Task: estimate the EV93 result for B2NP (I-42d).
Answer: hole eff. mass (directional harmonic avg.) 0.843 mₑ

Q: What does r2SCAN give for Sc5Ga (Cmmm)?
A: The mean atomic volume is 22.5 A^3/atom.